{"formula": "triclinic C20H20Br2CuN4O4", "sg": "#2", "xc": "r2SCAN+rVV10", "V/N [Å³ per atom]": 10}